DFT results

Crystal & Symmetry & System & Method & Result \\
\hline
Ba3Au2Si4 & C2/m, No. 12 & - & DFT-r2SCAN & Ba 5d PDOS at EF (states/eV/Ba atom) 0.75; Au 5d PDOS at EF (states/eV/Au atom) 0.15; Si 3p PDOS at EF (states/eV/Si atom) 0.62 \\
Zr7In & Fm-3m, No. 225 & - & DFT-r2SCAN & reflectance at 450 nm 49 %; reflectance at 550 nm 50 %; reflectance at 633 nm 57 %; reflectance at 650 nm 60 % \\
CuZn2AlSe4 & I-42m, No. 121 & - & r2SCAN with spin–orbit coupling & a-axis electrical conductivity per relaxation time σ/τ of the undoped material at 900 K 0.00092 ×10¹⁸ per Ω m s; σcc/τ at zero doping and T = 900 K 0.00095 ×10¹⁸ per Ω m s \\
Cr3S4 & P6_3/m, No. 176 & - & DFT-r2SCAN & ωp 1.58 eV; rms electron group velocity at EF 1.96 ×10⁵ m/s; λ × ρ0 42.8 ×10⁻¹⁶ Ω m²; ωp,min 1.28 eV; ħω_p (max) 2.05 eV; ρ × λ (best axis) 28.3 ×10⁻¹⁶ Ω m² \\
CaHf(BO3)2 & R-3, No. 148 & calculated at 300 K & DFT-r2SCAN & median mean free path of heat carriers 42 nm; v_median of heat-carrying phonons 3.0 km/s; median phonon lifetime (heat-carrying modes) 12 ps \\
Ba3Fe2O6 & P2_1/c, No. 14 & - & r2SCAN+U & atomic volume 19 Å³/atom \\
Cs4Sb2O5 & Cm, No. 8 & - & DFT-HSE06 & calculated minimum direct band gap 3.80 eV; calculated band gap with SOC 3.79 eV; calculated direct band gap with SOC 3.79 eV \\
TlScSnF6 & P3, No. 143 & - & DFT-r2SCAN & formation energy relative to the convex hull 65 meV per atom; cohesive energy 4.71 eV atom⁻¹; density ρ 5.10 g/cc; ΔEf with SOC -3.055 eV atom⁻¹ \\